First-principles data

When the (110) surface of Ag2SnTe3 in Cmc21 (ending in AgSnTe2 over Ag2Te2) is calculated with r2SCAN+rVV10, the mean in-plane tensile surface stress is 0.4 N/m.
We ran r²SCAN on the (10-1) face of CaBiO3 (calcium bismuth oxide) in P21/c, No. 14 (outermost layer O, subsurface O and O) and found that its mean in-plane tensile surface stress is 0.7 N/m.
When the (100) surface of TmRhGe in Pnma (ending in half a plane of Tm over Rh) is calculated with r²SCAN, the mean in-plane tensile surface stress is 1.6 N/m.
We ran r2SCAN+rVV10 on the (10-110) face of TlTmS2 (thallium thulium sulfide) in R-3m, No. 166 (outermost layer S, subsurface TlTm) (remark: 4f levels left out) and found that its mean in-plane tensile surface stress is 0.3 N/m.
We ran r²SCAN on the (010) face of Ba2Cu3P4 (barium copper phosphide) in Ibam, No. 72 (outermost layer a half-occupied layer of Cu, subsurface Ba) and found that its mean in-plane tensile surface stress is 0.6 N/m.
When the (101) surface of LiUN2 in I41/amd (ending in Li over N) is calculated with r²SCAN, the mean in-plane tensile surface stress is 1.6 N/m.
When a L21 Co2TiAl(111) slab (outermost layer a half-occupied layer of Ti, subsurface Co) is calculated with r²SCAN, the mean in-plane tensile surface stress is 1.8 N/m.
When the (10-11) face of Ir-Al compound Ir2Al5 in P63/mmc, No. 194 (outermost layer a half-occupied layer of Al, subsurface Al and 2 Ir) is calculated with r²SCAN, the mean in-plane tensile surface stress is 1.8 N/m.
When the (102) face of Y-Cu-Sn compound YCu2Sn2 in P4/nmm, No. 129 (outermost layer Cu, subsurface Y) is calculated with r²SCAN, the mean in-plane tensile surface stress is 1.0 N/m.
We ran r²SCAN on the (0001) face of BaCu2Si (barium copper silicide) in R-3m, No. 166 (outermost layer a half-occupied layer of Ba, subsurface Cu) and found that its mean in-plane tensile surface stress is 0.9 N/m.
When the (110) face of MnPd2As (manganese palladium arsenide) in Fm-3m, No. 225 (outermost layer MnPd2As, subsurface MnPd2As) is calculated with r²SCAN, the mean in-plane tensile surface stress is 2.6 N/m.
When the (201) surface of Sr3AlAs3 in Cmce (ending in Sr over As, Sr, As, Al, Sr, As and Sr) is calculated with r2SCAN+rVV10, the mean in-plane tensile surface stress is 0.5 N/m.
We ran r²SCAN on the (010) surface of VO2 in Pbca (ending in O over V) and found that its mean in-plane tensile surface stress is -3.1 N/m.
When the (20-1) surface of Zr5N2 in C2/c (ending in half a plane of N over 2 Zr) is calculated with r²SCAN, the mean in-plane tensile surface stress is 1.1 N/m.
We ran r²SCAN on a 4H-Ge(0001) slab (outermost layer Ge, subsurface Ge, pattern: 1 of 2 that end so) and found that its mean in-plane tensile surface stress is -0.6 N/m.
When a trirutile CrTa2O6(100) slab in P42/mnm, No. 136 (outermost layer 3 O, subsurface CrTa2) is calculated with r²SCAN, the mean in-plane tensile surface stress is 0.0 N/m.